DFT results

| formula | symmetry | case | functional | result | lab value |
|---|---|---|---|---|---|
| cubic MnP₂O₇ | Pa3̄, cubic | - | r2SCAN+U | density 3.11 g/cc; formation energy ΔE_cp relative to the most competing phases 70 meV atom⁻¹ | - |
| rhombohedral LiBiS₂ | R3̄m, rhombohedral | - | r2SCAN+D4 | density 5.48 g/cc; formation energy ΔE_cp relative to the most competing phases -6 meV atom⁻¹ | - |
| Rb2NaHoF6 | I4/m | - | r2SCAN | density 4.61 g/cc; formation energy ΔE_cp relative to the most competing phases -18 meV atom⁻¹ | - |
| orthorhombic NaLi₂Sb | Pmm2, orthorhombic | - | r2SCAN | density 3.21 g/cc; atomization energy per atom 2.34 eV/atom | - |
| tetragonal TlSr₂F₂ | I4/mmm, tetragonal | - | r2SCAN+rVV10 | density 5.87 g/cc; formation energy ΔE_cp relative to the most competing phases 63 meV atom⁻¹; atomization energy per atom 4.32 eV/atom | - |
| Mo3Re2B4C3 | P-6m2 | - | r2SCAN | density 10.51 g/cc; formation energy ΔE_cp relative to the most competing phases 105 meV atom⁻¹; atomization energy per atom 6.86 eV/atom; DOS at the Fermi level 0.32 per eV per atom | - |
| orthorhombic Ra₂IrH₄ | Immm, orthorhombic | - | r2SCAN | density 7.35 g/cc; formation energy ΔE_cp relative to the most competing phases 86 meV atom⁻¹; atomization energy per atom 3.26 eV/atom; DOS at the Fermi level 0.22 per eV per atom | - |
| tetragonal Y₂MnFe₂Si₅ | P4/mnc, tetragonal | - | PBEsol | density 5.59 g/cc; DOS at the Fermi level 0.45 per eV per atom | - |
| Re3O8 | Cmmm | - | PBE | density 7.94 g/cc; formation energy ΔE_cp relative to the most competing phases 79 meV atom⁻¹; atomization energy per atom 5.95 eV/atom; DOS at the Fermi level 0.37 per eV per atom | - |
| anticotunnite lithium sulfide | - | - | r2SCAN | density 1.77 g/cc; atomization energy per atom 3.49 eV/atom | Li2S (Fm-3m): density 1.66 g/cm³ (given as specific gravity), cohesive energy 3.59 eV per atom (heats of formation) |
| tetragonal Ra₂CrWO₆ | I4/mmm, tetragonal | - | r2SCAN+U | density 8.98 g/cc | - |
| trigonal KScSeS | P3m1, trigonal | - | r2SCAN+rVV10 | density 3.32 g/cc; formation energy ΔE_cp relative to the most competing phases 39 meV atom⁻¹; atomization energy per atom 4.66 eV/atom | - |
| orthorhombic PbEu₃S₄ | Cmmm, orthorhombic | - | r2SCAN+rVV10 | density 6.44 g/cc; formation energy ΔE_cp relative to the most competing phases 17 meV atom⁻¹; atomization energy per atom 4.85 eV/atom; DOS at the Fermi level 0.18 per eV per atom | - |
| hexagonal BaCdSn | P6₃/mmc, hexagonal | - | r2SCAN | density 5.92 g/cc; atomization energy per atom 2.79 eV/atom; DOS at the Fermi level 0.07 per eV per atom | - |
| Ba2TiReO6 | Fm-3m | - | r2SCAN+U | density 7.73 g/cc; DOS at the Fermi level 0.059 per eV per atom | - |
| orthorhombic Mg₂Ni₃Si₅ | Ibam, orthorhombic | ISPIN = 1 | r2SCAN | density 4.37 g/cc; atomization energy per atom 4.39 eV/atom; DOS at the Fermi level 0.33 per eV per atom | - |
| CsFeF3 | C2/c | - | r2SCAN | density 4.54 g/cc; formation energy ΔE_cp relative to the most competing phases 61 meV atom⁻¹; atomization energy per atom 4.23 eV/atom | - |
| trigonal BaZn₂Sb₂ | P3̄m1, trigonal | - | r2SCAN | density 5.84 g/cc; formation energy ΔE_cp relative to the most competing phases 42 meV atom⁻¹; atomization energy per atom 2.64 eV/atom | - |
| tetragonal Ta₆Zn₁₇ | P4/mmm, tetragonal | ISPIN = 1 | r2SCAN | density 10.47 g/cc; atomization energy per atom 3.18 eV/atom; DOS at the Fermi level 0.307 per eV per atom | - |
| hexagonal Zr₂TiBi₃ | P6₃/mmc, hexagonal | - | r2SCAN | density 9.07 g/cc; atomization energy per atom 4.18 eV/atom; DOS at the Fermi level 0.66 per eV per atom | - |
| tetragonal RbCu₄PoS₂ | P4/mmm, tetragonal | - | r2SCAN | density 6.32 g/cc; formation energy ΔE_cp relative to the most competing phases 26 meV atom⁻¹; atomization energy per atom 3.48 eV/atom; DOS at the Fermi level 0.14 per eV per atom | - |
| monoclinic Fe₄SiO₅(PO₄)F | Cc, monoclinic | - | r2SCAN+U | density 4.15 g/cc; formation energy ΔE_cp relative to the most competing phases 40 meV atom⁻¹ | - |
| ZrAl4C4 | P-3m1 | no spin | r2SCAN | density 3.86 g/cc; atomization energy per atom 6.00 eV/atom; DOS at the Fermi level 0.08 per eV per atom | - |
| tetragonal Ca₂BN₂ | I4/mmm, tetragonal | - | r2SCAN | density 2.87 g/cc; atomization energy per atom 5.12 eV/atom; DOS at the Fermi level 0.214 per eV per atom | - |